DFT results

Mo4GaPbC2 (space group P-6m2) was studied in PET-MAD-S 1.6 (machine-learned potential), where its E_form equals 0.02 eV per atom.
rhombohedral TiSc₂CaO₆ (space group R3, #146) was studied in vdW-DF-cx (remark: doubtful: it includes the strain energy of another functional's geometry), where its E_form equals -3.60 eV per atom.
Within DFT (r2SCAN), tetragonal Ga₃Zn₄PdY₂ (space group P4̄m2, #115) is found to have an E_form of -0.54 eV per atom.
cubic GaCrVSc (space group F4̄3m, #216) was studied in DFT (r2SCAN), where its E_form equals -0.19 eV per atom.
USc5C5 (space group C2/m) was studied in DFT (r2SCAN), where its E_form equals -0.61 eV per atom.
Within hybrid DFT (HSE06), delafossite CoCuO₂ (space group R3̄m, #166) is found to have an E_form of -1.08 eV per atom.
rhombohedral ScNaTe₂ (space group R3̄m, #166) was studied in DFT (LDA) (remark: doubtful: it includes the strain energy of another functional's geometry), where its E_form equals -1.18 eV per atom.
SrSnO3 (space group R-3) was studied in r2SCAN+rVV10, where its E_form equals -2.50 eV per atom.
monoclinic HfTe₄ (space group P2₁/m, #11) was studied in optB86b-vdW, where its E_form equals -0.48 eV per atom.
Within r2SCAN+U, KCuO2 (space group P4/mbm) is found to have an E_form of -1.08 eV per atom.
orthorhombic Pt₃IrCo₂ (space group Cmmm, #65) was studied in DFT (r2SCAN), where its E_form equals -0.04 eV per atom.
C3ClN (space group P21/m) was studied in vdW-DF3-opt1, where its E_form equals 0.65 eV per atom.
Within DFT (r2SCAN), trigonal PaS₂O₈F (space group P3̄m1, #164) is found to have an E_form of -2.19 eV per atom.
orthorhombic IrRu₃ (space group Pmmn, #59) was studied in MACE-MPA-0 (machine-learned potential), where its E_form equals -0.04 eV per atom.
monoclinic CoCu₄Ge₂S₇ (space group C2, #5) was studied in DFT (r2SCAN), where its E_form equals -0.44 eV per atom.
rhombohedral NiLaSi₂ (space group R3̄m, #166) was studied in DFT (PBEsol), where its E_form equals -0.83 eV per atom.
CsZnVP6O18 (space group P1) was studied in r2SCAN+U, where its E_form equals -2.44 eV per atom.
B1 HfN was studied in vdW-DF, where its E_form equals -1.90 eV per atom. In the lab, it shows a formation enthalpy of -369.4 kJ/mol (NaCl type).
Within DFT (LDA), SnSTe (space group P2/m) is found to have an E_form of -0.27 eV per atom.
orthorhombic AgIrMoW (space group Pmma, #51) was studied in DFT (PBEsol), where its E_form equals 0.13 eV per atom.
Within WC, monoclinic TiMn₂S₄ (space group Cm, #8) (remark: doubtful: it includes the strain energy of another functional's geometry) is found to have an E_form of -0.93 eV per atom.
YMg3Ni2 (space group C2/m) was studied in DFT (r2SCAN), where its E_form equals -0.14 eV per atom.
Within DFT (r2SCAN), alumotantite (TaAlO₄) is found to have an E_form of -3.21 eV per atom.
Within DFT (r2SCAN), Fr3NpF6 (space group C2/m) is found to have an E_form of -3.33 eV per atom.